Calculated properties

Nb₂NiO₆ (P321, #150), at 600 kelvin; r2SCAN+U; frequency below which heat is carried in 100 nm grains (50%) 71 cm-1; frequency below which heat is carried in 100 nm grains (90%) 237 cm-1